Within r2SCAN, tetragonal ThBeGa₂B in I4mm is found to have a volume of 15.3 Å^3/atom.
Within r2SCAN, IrO2 in P42/mnm (-0.75% biaxial strain in the (100) plane) is found to have a DOS within ~0.2 eV of EF of 0.472 states/eV per atom, an orientationally averaged unscreened plasma frequency of 3.936 eV, a (ρλ)_avg over directions of 11.88 10⁻¹⁶ Ω m², a strain energy of 1.311 meV per atom and a mean in-plane stress (negative in compression) of -2.662 GPa.
SrUO4 in R-3m was studied in Slack's formula on r2SCAN's elastic constants, where its κL (Slack, 300 K) equals 5.8 W/m·K.
Within PET-OMat-S (machine-learned potential), orthorhombic Sr₂CdP₂ in Ibam is found to have an enthalpy of formation of -0.84 eV/atom.
Within r2SCAN, monoclinic NaCd₂Sb₅O₁₄ in C2 is found to have a volume of 12.6 Å^3/atom.
Experiment gives P4O6 (P21/m) a density of 2.135 g/cm³ (294 K, dilatometry) and a cohesive energy of 4393.7 kJ/mol (298 K). cubic phosphorus trioxide (P₂O₃) in I2₁3 was studied in PBE, where its ρ equals 1.42 g/cm3 and its atomization energy per atom equals 4.78 eV/atom.
trigonal PbSi₅Ge₆ in P3m1 was studied in RPBE, where its calculated energy band gap equals 0.00 eV.
monoclinic yttrium carbodiimide (Y₂(CN₂)₃) in C2/m was studied in r2SCAN, where its optical dielectric constant equals 4.23.
tetragonal vanadyl arsenate (VO(AsO₄)) in P4/n was studied in r2SCAN+U, where its ρ equals 3.97 g/cm3 and its signed distance to the hull of all other phases (positive above) equals 11 meV per atom.
tetragonal KRu₂P₂ in I4/mmm was studied in PBE, where its enthalpy of formation equals -0.64 eV/atom.
Within r2SCAN, tetragonal LiMgIrAl in P4/nmm is found to have an enthalpy of formation of -0.61 eV/atom.
cubic nickel diarsenide (NiAs₂) in Fm-3m was studied in PBE, where its enthalpy of formation equals -0.13 eV/atom.